Task: estimate the r2SCAN result for NbW4Si10 in I4/mmm (remark: metallic, and in good metals electrons carry most of the heat).
Answer: K/G 1.17, longitudinal wave velocity 7.28 km/s, transverse speed of sound 4.60 km/s, average sound velocity 5.06 km/s, Debye characteristic temperature 631 K and κph,min 1.6 W/m-K

Task: estimate the r2SCAN result for LaPtZnGa2 in Imm2 (remark: metallic, and in good metals electrons carry most of the heat).
Answer: K/G 2.69, longitudinal wave velocity 4.01 km/s, transverse speed of sound 2.00 km/s, average sound velocity 2.24 km/s, Debye characteristic temperature 247 K and κph,min 0.61 W/m-K

Task: estimate the r2SCAN result for GdNiSb in F-43m.
Answer: K/G 1.67, longitudinal wave velocity 4.45 km/s, transverse speed of sound 2.57 km/s, average sound velocity 2.85 km/s, Debye characteristic temperature 305 K and κph,min 0.69 W/m-K

Task: estimate the r2SCAN result for Ca2PdGa6 in P-3m1 (remark: metallic, and in good metals electrons carry most of the heat).
Answer: K/G 2.65, longitudinal wave velocity 4.24 km/s, transverse speed of sound 2.12 km/s, average sound velocity 2.38 km/s, Debye characteristic temperature 266 K and κph,min 0.66 W/m-K

Task: estimate the r2SCAN+rVV10 result for YInSeS in P-6m2.
Answer: K/G 1.83, longitudinal wave velocity 4.00 km/s, transverse speed of sound 2.25 km/s, average sound velocity 2.51 km/s, Debye characteristic temperature 250 K and κph,min 0.53 W/m-K

Task: estimate the r2SCAN result for K8Na3Tl13 in R-3m (remark: metallic, and in good metals electrons carry most of the heat).
Answer: K/G 1.64, longitudinal wave velocity 2.23 km/s, transverse speed of sound 1.29 km/s, average sound velocity 1.43 km/s, Debye characteristic temperature 131 K and κph,min 0.25 W/m-K

Task: estimate the r2SCAN result for BaPt2Sn2 in P2_1/m (remark: metallic, and in good metals electrons carry most of the heat).
Answer: K/G 3.36, longitudinal wave velocity 3.43 km/s, transverse speed of sound 1.59 km/s, average sound velocity 1.79 km/s, Debye characteristic temperature 184 K and κph,min 0.44 W/m-K

Task: estimate the r2SCAN+U result for LaFeTeO6 in P-31c.
Answer: K/G 2.51, longitudinal wave velocity 6.16 km/s, transverse speed of sound 3.14 km/s, average sound velocity 3.52 km/s, Debye characteristic temperature 439 K and κph,min 1.2 W/m-K

Task: estimate the r2SCAN result for Ti3RhGa2 in P4/mmm (remark: metallic, and in good metals electrons carry most of the heat).
Answer: K/G 2.02, longitudinal wave velocity 5.81 km/s, transverse speed of sound 3.17 km/s, average sound velocity 3.54 km/s, Debye characteristic temperature 424 K and κph,min 1.1 W/m-K

Q: What does r2SCAN give for ordered Sr0.2Ca0.8Ag in P4/mmm (remark: metallic, and in good metals electrons carry most of the heat)?
A: The K/G is 2.45, the longitudinal wave velocity is 3.43 km/s, the transverse speed of sound is 1.76 km/s, the average sound velocity is 1.97 km/s, the Debye characteristic temperature is 199 K and the κph,min is 0.44 W/m-K.

Q: What does r2SCAN+U give for Zn3CoAl8O16 in P-4m2?
A: The K/G is 1.98, the longitudinal wave velocity is 8.83 km/s, the transverse speed of sound is 4.85 km/s, the average sound velocity is 5.41 km/s, the Debye characteristic temperature is 762 K and the κph,min is 2.3 W/m-K.

Q: What does r2SCAN give for Y5PtS4 in I4/mmm (remark: metallic, and in good metals electrons carry most of the heat)?
A: The K/G is 1.93, the longitudinal wave velocity is 5.09 km/s, the transverse speed of sound is 2.82 km/s, the average sound velocity is 3.14 km/s, the Debye characteristic temperature is 334 K and the κph,min is 0.76 W/m-K.

Q: What does r2SCAN+rVV10 give for Tl3CrS3 in P2_1/m?
A: The K/G is 1.86, the longitudinal wave velocity is 2.79 km/s, the transverse speed of sound is 1.56 km/s, the average sound velocity is 1.74 km/s, the Debye characteristic temperature is 179 K and the κph,min is 0.40 W/m-K.

Task: estimate the r2SCAN+rVV10 result for Bi2CuMnSe5 in Cmc2_1 (remark: metallic, and in good metals electrons carry most of the heat).
Answer: K/G 1.88, longitudinal wave velocity 2.55 km/s, transverse speed of sound 1.42 km/s, average sound velocity 1.58 km/s, Debye characteristic temperature 164 K and κph,min 0.36 W/m-K

Task: estimate the r2SCAN result for Yb2Te4O11 in C2/c.
Answer: K/G 1.49, longitudinal wave velocity 4.11 km/s, transverse speed of sound 2.44 km/s, average sound velocity 2.71 km/s, Debye characteristic temperature 332 K and κph,min 0.85 W/m-K

Q: What does r2SCAN give for La2IrPtC in P4/mmm (remark: metallic, and in good metals electrons carry most of the heat)?
A: The K/G is 2.95, the longitudinal wave velocity is 4.03 km/s, the transverse speed of sound is 1.95 km/s, the average sound velocity is 2.19 km/s, the Debye characteristic temperature is 234 K and the κph,min is 0.57 W/m-K.